Calculated properties

CsKCa₂Sb₂ (P4mm) was studied in PET-OMat-S (machine-learned potential), where its unit cell volume equals 252.0 Å³ and its number of formula units Z equals 1.
Within PBEsol, BeZn₄Te₅ (I4̄) is found to have a unit cell volume of 533.0 Å³ and a number of formula units Z of 2.
ordered Mg₀.₇₅Hg₀.₂₅Se₀.₇₅Te₀.₂₅ (Pm) was studied in HSE06, where its unit cell volume equals 229.3 Å³ and its number of atoms in the cell equals 8.
Within PBEsol, Au3Sb2Sn (Cmmm) is found to have a unit cell volume of 264.7 Å³ and a number of formula units Z of 2.
Within PBEsol, Zn₂SSe (Cm) is found to have a unit cell volume of 332.8 Å³ and a number of formula units Z of 4.
Sb₂Se (P3̄m1) was studied in r²SCAN+D4, where its unit cell volume equals 263.2 Å³, its number of formula units Z equals 3 and its volume per atom equals 29.24 Å³.
Within r²SCAN+rVV10, ordered Cs₀.₅Rb₀.₅AlI₄ (R3̄) is found to have a unit cell volume (hexagonal axes) of 1634 Å³ and a number of atoms in the cell of 36.
Hf2ZrTiN2 (Amm2) was studied in r²SCAN+D3(BJ), where its unit cell volume equals 175.4 Å³ and its number of formula units Z equals 2.
Nb₂Ni₉Au (P4/mmm) was studied in r2SCAN, where its unit cell volume equals 145.3 Å³, its number of atoms in the cell equals 12 and its volume per atom equals 12.11 Å³.
Within r2SCAN, R8 Ge is found to have a unit cell volume (hexagonal axes) of 500.3 Å³ and a number of atoms in the cell of 24.
Within PBEsol, TiNb₂N₃ (C2/m) is found to have a unit cell volume (24 atoms) of 242.6 Å³.
FeCo₂Ir₂ZnGa₂ (P4mm) was studied in r2SCAN, where its unit cell volume equals 100.9 Å³ and its number of formula units Z equals 1.
CaLa₂SnN (P4/mmm) was studied in r²SCAN+rVV10, where its unit cell volume equals 127.1 Å³, its number of formula units Z equals 1 and its volume per atom equals 25.43 Å³.
ordered Mg₀.₅Zn₀.₅WO₄ (P2) was studied in PBE, where its unit cell volume (12 atoms) equals 136.4 Å³.
Within r2SCAN, Cu3Au-type PtCu₃ is found to have a unit cell volume of 49.92 Å³, a number of atoms in the cell of 4 and a volume per atom of 12.48 Å³.
Within PET-OMat-S (machine-learned potential), ordered Cd₀.₆Hg₀.₄S₀.₄Te₀.₆ (Cm) is found to have a unit cell volume (20 atoms) of 644.2 Å³.
Within SevenNet-0 (machine-learned potential), CaF₂ (P6₃/mmc) is found to have a unit cell volume of 76.48 Å³ and a number of formula units Z of 2.
HfAlNbN3 (P3m1) was studied in r2SCAN, where its unit cell volume (6 atoms) equals 62.20 Å³.
Within PBEsol, GeB₅O₇F₃ (Cc) is found to have a unit cell volume of 678.4 Å³ and a number of atoms in the cell of 64.
Cs4BaSr3Bi4 (I-42m) was studied in HSE06, where its unit cell volume (24 atoms) equals 1248 Å³.
ordered Ge₀.₂₅Si₀.₇₅Te (R3m) was studied in r²SCAN+rVV10, where its unit cell volume (hexagonal axes, 24 atoms) equals 612.5 Å³.
Within MACE-MPA-0 (machine-learned potential), CoNi₂ (Cmcm) is found to have a unit cell volume of 131.6 Å³ and a number of atoms in the cell of 12.
Within r2SCAN, YAuO₂ (P6₃/mmc) is found to have a unit cell volume (8 atoms) of 132.1 Å³.
Within r2SCAN, Y₄C₇ (P2₁/c) is found to have a unit cell volume of 318.8 Å³ and a number of atoms in the cell of 22.
Within r²SCANh, Hf₂₂TaNbO₂₄N₁₆ (Pm) is found to have a unit cell volume of 883.2 Å³ and a number of formula units Z of 1.
Ag3VO4 (I-42m) was studied in r²SCAN+U, where its unit cell volume equals 242.9 Å³, its number of atoms in the cell equals 16 and its volume per atom equals 15.18 Å³.
FeO (P2) was studied in r²SCAN+U, where its unit cell volume equals 164.8 Å³ and its number of atoms in the cell equals 16.
CrN₂ (P6̄m2) was studied in r2SCAN, where its unit cell volume (3 atoms) equals 23.34 Å³.
Within r²SCAN0, chalcopyrite CuFeS₂ is found to have a unit cell volume (Z = 4) of 297.3 Å³.
Within HSE06+D3, LuAlCl6 (C2) is found to have a unit cell volume (Z = 2) of 425.7 Å³ and a volume per atom of 26.61 Å³.
Within PET-OMAD-S (machine-learned potential), Ba8Au2P (C2/m) is found to have a unit cell volume of 1039 Å³ and a number of formula units Z of 2.
ordered Cs₀.₅Rb₀.₅SrAs (P4mm) was studied in LC-ωPBE, where its unit cell volume (6 atoms) equals 239.0 Å³.